Nb1 O8 Tl1 V2 (Pnma, No. 62) by r2SCAN -> cell volume per atom 15.5 Å^3/atom
Br1 Fe1 Lu1 (P-3m1, No. 164) by HSE06 -> calculated bandgap energy 0.00 eV